Sc2Rh3Ir3B4 in P2/m / DFT-r2SCAN / unit-cell volume (Z = 1) 152.3 Å³
NiCoSi4 in R-3m / DFT-PBE / cell volume V (hexagonal axes) 233.9 Å³ / number of formula units Z 3
Ta8ZrNb3 in C2/m / DFT-PBEsol / unit cell volume (24 atoms) 430.6 Å³
Na3TlF6 in P21/c / DFT-r2SCAN / unit cell volume 277.2 Å³ / number of formula units Z 2